Simulation summary

Cu2ZnSiSe4 (copper zinc silicon selenide) [Pmn21], hydrogen interstitial | the study of a defect in DD-RSH-CAM (with r²SCAN's lattice and size correction) | donor level below the CBM (DD-RSH-CAM) 1.24 eV | DD-RSH-CAM acceptor ionisation energy of the defect, measured from the valence band edge 1.14 eV | DD-RSH-CAM energy separation between the deepest defect level and the nearer of the VBM and CBM 1.14 eV | DD-RSH-CAM defect formation energy of the +1 hydrogen interstitial at the valence band edge (relative to gaseous H2) 0.96 eV